Simulation summary

YSi3N5 (space group P212121) by r²SCAN -> average frequency weighted by the Y partial VDOS 149 cm-1, average frequency weighted by the Si partial VDOS 543 cm-1, average frequency weighted by the N partial VDOS 629 cm-1
Y2NBr2Cl (space group C2/m) by r2SCAN+rVV10 -> average frequency weighted by the Y partial VDOS 171 cm-1, average frequency weighted by the N partial VDOS 468 cm-1, average frequency weighted by the Br partial VDOS 117 cm-1, average frequency weighted by the Cl partial VDOS 189 cm-1
Ca2CdAs2 (space group Cmc21) by r2SCAN+rVV10 -> average frequency weighted by the Ca partial VDOS 166 cm-1, average frequency weighted by the Cd partial VDOS 107 cm-1, average frequency weighted by the As partial VDOS 143 cm-1
Cu2ZnGeTe2S2 (space group Fmm2) by r²SCAN -> ⟨ω_ph⟩ 161 cm-1, Debye temperature Θ_D based on the mean phonon frequency ⟨ω⟩ 310 K, largest gap in the phonon spectrum 28 cm-1, E_ZPE 30.0 meV/atom, constant-volume specific heat (Cv, 298 K) 0.321 J/g·K
trigonal chromic sulfide by r²SCAN -> ⟨ω_ph⟩ 256 cm-1, Debye temperature Θ_D based on the mean phonon frequency ⟨ω⟩ 491 K, largest gap in the phonon spectrum 0 cm-1, E_ZPE 47.6 meV/atom, constant-volume specific heat (Cv, 298 K) 0.544 J/g·K
olivine-type NaEuGeO4 by r²SCAN -> average frequency weighted by the Na partial VDOS 200 cm-1, average frequency weighted by the Eu partial VDOS 134 cm-1, average frequency weighted by the Ge partial VDOS 292 cm-1, average frequency weighted by the O partial VDOS 422 cm-1
NaReO4 (sodium rhenate(VII)) (space group I41/a) by r²SCAN -> average frequency weighted by the Na partial VDOS 138 cm-1, average frequency weighted by the Re partial VDOS 192 cm-1, average frequency weighted by the O partial VDOS 469 cm-1
AgIn5O8 (space group F-43m) by r²SCAN -> average frequency weighted by the Ag partial VDOS 88 cm-1, average frequency weighted by the In partial VDOS 165 cm-1, average frequency weighted by the O partial VDOS 412 cm-1
LaCuMgSe3 (space group P21/m) by r²SCAN -> average frequency weighted by the La partial VDOS 104 cm-1, average frequency weighted by the Cu partial VDOS 122 cm-1, average frequency weighted by the Mg partial VDOS 195 cm-1, average frequency weighted by the Se partial VDOS 135 cm-1
ordered Hf0.25Zr0.75O2 (space group P-1) by r²SCAN -> average frequency weighted by the Hf partial VDOS 163 cm-1, average frequency weighted by the Zr partial VDOS 235 cm-1, average frequency weighted by the O partial VDOS 451 cm-1
Na3TiCl6 (sodium hexachlorotitanate(III)) (space group P21/c) by r2SCAN+U -> average frequency weighted by the Na partial VDOS 133 cm-1, average frequency weighted by the Ti partial VDOS 231 cm-1, average frequency weighted by the Cl partial VDOS 153 cm-1
Sr2FeCrAsO3 (space group P4/nmm) by r²SCAN -> average frequency weighted by the Sr partial VDOS 141 cm-1, average frequency weighted by the Fe partial VDOS 194 cm-1, average frequency weighted by the Cr partial VDOS 301 cm-1, average frequency weighted by the As partial VDOS 170 cm-1, average frequency weighted by the O partial VDOS 384 cm-1
Sr2RhO4 (distrontium rhodate) (space group I41/acd) by r²SCAN -> average frequency weighted by the Sr partial VDOS 134 cm-1, average frequency weighted by the Rh partial VDOS 241 cm-1, average frequency weighted by the O partial VDOS 365 cm-1
Zn2P2S6 (zinc hexathiohypodiphosphate) (space group R-3) by r2SCAN+rVV10 -> average frequency weighted by the Zn partial VDOS 104 cm-1, average frequency weighted by the P partial VDOS 414 cm-1, average frequency weighted by the S partial VDOS 253 cm-1
TiRu7O16 (space group Immm) by r²SCAN -> ⟨ω_ph⟩ 392 cm-1, Debye temperature Θ_D based on the mean phonon frequency ⟨ω⟩ 752 K, E_ZPE 72.9 meV/atom, constant-volume specific heat (Cv, 298 K) 0.435 J/g·K
KMnPO3F3 (space group P21/c) by r2SCAN+U -> average frequency weighted by the K partial VDOS 120 cm-1, average frequency weighted by the Mn partial VDOS 290 cm-1, average frequency weighted by the P partial VDOS 640 cm-1, average frequency weighted by the O partial VDOS 513 cm-1, average frequency weighted by the F partial VDOS 312 cm-1